Calculated properties

At the r2SCAN+rVV10 with HSE06 band edges level, V on La's site in BaLaAuTeSe2 (Cmcm) (in the growth that favours it most) (remark: further charges may be stable) shows a formation energy with Fermi level in mid gap of 0.88 eV.
According to r2SCAN with HSE06 band edges, a vacancy on the S sublattice in chalcopyrite silver aluminum sulfide (I-42d, No. 122) (in the growth that favours it most) has a formation energy with Fermi level in mid gap of 2.05 eV.
According to r2SCAN with HSE06 band edges, a Zn interstitial in schafarzikite-type zinc antimonite (in the growth that favours it most) (remark: further charges may be stable) has a formation energy with Fermi level in mid gap of 2.81 eV.
According to r2SCAN with HSE06 band edges, Cl on O's site in AgTaO3 (R-3c) (in equilibrium with the phases into which the crystal would decompose) (remark: further charges may be stable) has a formation energy with Fermi level in mid gap of 3.00 eV.
At the r2SCAN with HSE06 band edges level, a substitutional Cr impurity at the Ag site in Ag6SiO4(SeO4) (I41/amd, No. 141) (site 16f at 0.2 0 0, in equilibrium with the phases into which the crystal would decompose) (remark: further charges may be stable) shows a formation energy with Fermi level in mid gap of 4.02 eV.
At the r2SCAN+rVV10 with HSE06 band edges level, interstitial Ba in BaB2Se4 (Cccm) (in the growth that favours it most) (remark: further charges may be stable) shows a formation energy with Fermi level in mid gap of 3.60 eV.
According to r2SCAN with HSE06 band edges, Pm on Sr's site in Sr2ScGaS5 (Cmc21) (site 4a at 0 0.13 0.36, in the growth that favours it most) (remark: further charges may be stable) has a formation energy with Fermi level in mid gap of -0.47 eV.
According to r2SCAN with HSE06 band edges, a vacancy on the O sublattice in layered lithium niobite (in the growth that favours it most) has a formation energy with Fermi level in mid gap of 0.95 eV.
At the r2SCAN with HSE06 band edges level, N on O's site in K4Er3ScO8 (R-3m) (site 18h at 0.16 0.84 0.56, in the growth that favours it most) (remark: further charges may be stable) shows a formation energy with Fermi level in mid gap of 1.84 eV.
According to r2SCAN with HSE06 band edges, a vacancy on the Si sublattice in BaSi6N8 (Imm2, No. 44) (site 4d at 0 0.37 0.48, in the growth that favours it most) has a formation energy with Fermi level in mid gap of 6.53 eV.
At the r2SCAN+rVV10 with HSE06 band edges level, a substitutional Zr impurity at the Ge site in rhombohedral germanium telluride (in the growth that favours it most) (remark: further charges may be stable) shows a formation energy with Fermi level in mid gap of 2.00 eV.
At the r2SCAN with HSE06 band edges level, a vacancy on the Mg sublattice in Mg5SeS4 (I4/mmm, No. 139) (site 2a at 0 0 0, in the growth that favours it most) shows a formation energy with Fermi level in mid gap of 0.40 eV.
According to r2SCAN+rVV10 with HSE06 band edges, Hf on Ag's site in CsAgHfTe3 (P21/m) (in the growth that favours it most) has a formation energy with Fermi level in mid gap of 1.22 eV.
According to r2SCAN with HSE06 band edges, a substitutional Sc impurity at the Zr site in monoclinic zirconia (in the growth that favours it most) has a formation energy with Fermi level in mid gap of -0.04 eV.
According to r2SCAN with HSE06 band edges, a substitutional Ho impurity at the La site in beta-La2WO6 (site 4a at 0.07 0.08 0.92, in the growth that favours it most) (remark: further charges may be stable) has a formation energy with Fermi level in mid gap of 0.33 eV.
According to r2SCAN with HSE06 band edges, Fe on In's site in PrInO3 (Pnma) (in the growth that favours it most) has a formation energy with Fermi level in mid gap of 0.49 eV.
At the r2SCAN with HSE06 band edges level, Cl on the N site in Sr2(CN2)Cl2 (C2/m, No. 12) (in the growth that favours it most) (remark: further charges may be stable) shows a formation energy with Fermi level in mid gap of 2.53 eV.
At the r2SCAN+rVV10 with HSE06 band edges level, an Y interstitial in Y2MgSe4 (Fd-3m, No. 227) (in the growth that favours it most) (remark: further charges may be stable) shows a formation energy with Fermi level in mid gap of -0.96 eV.
According to r2SCAN+rVV10 with HSE06 band edges, a vacancy on the Sb sublattice in Ba2AgSb (Fm-3m, No. 225) (in the growth that favours it most) has a formation energy with Fermi level in mid gap of 0.98 eV.
According to r2SCAN with HSE06 band edges, a vacancy on the O sublattice in cubic zirconium oxysulfide (in the growth that favours it most) (remark: further charges may be stable) has a formation energy with Fermi level in mid gap of 0.83 eV.
At the r2SCAN with HSE06 band edges level, a substitutional N impurity at the Se site in Sr2Bi2O2Se3 (C2/m, No. 12) (site 2a at 0 0 0, in the growth that favours it most) shows a formation energy with Fermi level in mid gap of 2.87 eV.
According to r2SCAN with HSE06 band edges, a vacancy on the Ba sublattice in barium zinc niobate (P-3m1, No. 164) (site 2d at 1/3 2/3 0.34, in the growth that favours it most) (remark: further charges may be stable) has a formation energy with Fermi level in mid gap of 0.97 eV.
According to r2SCAN+rVV10 with HSE06 band edges, a substitutional O impurity at the As site in BaAgAs (P63/mmc, No. 194) (in the growth that favours it most) has a formation energy with Fermi level in mid gap of 3.17 eV.
At the r2SCAN with HSE06 band edges level, Y on Ge's site in diamond-cubic Ge (Fd-3m) (in the growth that favours it most) shows a formation energy with Fermi level in mid gap of 3.12 eV.
According to r2SCAN with HSE06 band edges, a substitutional Mo impurity at the Sb site in Ba4Sb6O19 (I23, No. 197) (in the growth that favours it most) has a formation energy with Fermi level in mid gap of 1.49 eV.
According to r2SCAN with HSE06 band edges, N on the S site in strontium thiocyanate (C2/c, No. 15) (in equilibrium with the phases into which the crystal would decompose) has a formation energy with Fermi level in mid gap of 1.14 eV.
According to r2SCAN with HSE06 band edges, Pm on Cd's site in CdZn4S5 (P3m1) (site 1a at 0 0 0, in the growth that favours it most) has a formation energy with Fermi level in mid gap of 0.94 eV.
According to r2SCAN with HSE06 band edges, the H interstitial in LaAuO (P4/nmm, No. 129) (in the growth that favours it most) (remark: The perfect crystal gains by a distortion that a defect or a carrier set off in another calculation, so it is probably unstable at 0 K, and these numbers are for the undistorted form) has a formation energy with Fermi level in mid gap of 0.74 eV.
At the r2SCAN+rVV10 with HSE06 band edges level, a vacancy on the O sublattice in Bi3O2S3 (I4/mmm, No. 139) (in the growth that favours it most) shows a formation energy with Fermi level in mid gap of 0.73 eV.
At the r2SCAN+rVV10 with HSE06 band edges level, a substitutional Fe impurity at the Ga site in Ag2Ga2Te3Se (C2, No. 5) (in the growth that favours it most) shows a formation energy with Fermi level in mid gap of 0.34 eV.
At the r2SCAN with HSE06 band edges level, Sn on In's site in Y2ScInS6 (R3) (in the growth that favours it most) shows a formation energy with Fermi level in mid gap of 0.04 eV.
According to r2SCAN+rVV10 with HSE06 band edges, a substitutional Mg impurity at the Ga site in CuGaTeSe (Cc, No. 9) (in the growth that favours it most) has a formation energy with Fermi level in mid gap of 0.31 eV.